DFT results

formula & space group & case & method & result \\
\hline
HfPtSe₃Te & #156 & +1.5% biaxial strain in the (0001) plane, other dimensions held & LDA+SOC & theoretical band gap 0.00 eV \\
Ca₂MnPt₇P₃ & #119 & - & r²SCAN & log moment slope with log volume 0.18; hydrostatic bulk modulus 164 GPa \\
ordered Mg₀.₅Cd₀.₅GeP₂ & #82 & - & PBEsol & elastic Debye temperature 350.6 K \\
Fe₆Pd₁₂Au & #148 & - & r²SCAN & formation energy -0.12 eV/atom \\
rhombohedral AgInO₂ (01-12)/tetragonal CdSiAs₂ (110) & - & - & r2SCAN+rVV10 with HSE06 band edges & valence offset (film less substrate) -1.28 eV; conduction offset (film less substrate) -1.12 eV \\
zincospiroffite (Zn₂Te₃O₈) & - & - & py-sc-fermi, on r2SCAN's energies with HSE06's band edges & Fermi level at 300 K, below the conduction-band bottom 2.07 eV; log10 of the dissolved donor atoms per cm³ 18.5 \\
Sc₁₄HfIn & #123 & - & r²SCAN & volume 24.5 Å³/atom \\
Ca₄In₂N & #141 & - & HSE06+SOC & undoped conductivity over relaxation time (a, 300 K) 210 ×10¹⁸ per Ω m s; undoped conductivity over relaxation time (a, 600 K) 210 ×10¹⁸ per Ω m s; undoped conductivity over relaxation time (a, 900 K) 210 ×10¹⁸ per Ω m s; undoped conductivity over relaxation time (c, 300 K) 54 ×10¹⁸ per Ω m s; undoped conductivity over relaxation time (c, 600 K) 51 ×10¹⁸ per Ω m s; undoped conductivity over relaxation time (c, 900 K) 48 ×10¹⁸ per Ω m s \\